Simulation summary

formula; symmetry; functional; result
MnFe₂Ni; P4mm; PET-OMat-S (machine-learned potential); unit cell volume (4 atoms) 43.14 Å³
Sr₂FeAs₂O₈; C2/m; PBE+U; "unit cell volume (26 atoms) 426.4 Å³; volume per atom 16.40 Å³"
Co₄PtNi₈; C2/m; PET-OMat-S (machine-learned potential); "unit cell volume 291.6 Å³; number of formula units Z 2; volume per atom 11.22 Å³"
Cd₂Zr₃O₈; C2/m; r²SCAN; unit cell volume (26 atoms) 368.8 Å³
Hg₃S₂Se; P6₃mc; HSE; "unit cell volume (12 atoms) 326.4 Å³; volume per atom 27.20 Å³"
ZrZnIn; P6₃/mmc; HSE; "unit cell volume 117.3 Å³; number of atoms in the cell 6"
TaPt₂; I4/mmm; MACE-MPA-0 (machine-learned potential); "unit cell volume (Z = 2) 98.91 Å³; volume per atom 16.48 Å³"
Zr₆Ru₇Ga₁₆; Fm-3m; r²SCAN; "unit cell volume 1872 Å³; number of atoms in the cell 116"
Pt3BrCl5; Cm; r2SCAN+rVV10; "unit cell volume (Z = 2) 421.0 Å³; volume per atom 23.39 Å³"
Li₂MgTiO₄; Pmn2₁; r²SCAN; "unit cell volume 177.0 Å³; number of formula units Z 2"
wurtzite AlN; P63mc; r²SCAN; unit cell volume (4 atoms) 41.56 Å³
cubic perovskite barium titanium oxide; -; HSE; "unit cell volume 62.90 Å³; number of formula units Z 1; volume per atom 12.58 Å³"
Mg2CdZnTe4; Cm; HSE; "unit cell volume 526.2 Å³; number of atoms in the cell 16"
CsHgZnCl₅; C2/c; r2SCAN+rVV10; "unit cell volume 936.0 Å³; number of atoms in the cell 32"
BiInSb₂S₆; Cm; r2SCAN+D3(BJ); "unit cell volume 490.5 Å³; number of formula units Z 2"
gamma-molybdenum monocarbide; -; HSE03; "unit cell volume 20.28 Å³; number of formula units Z 1; volume per atom 10.14 Å³"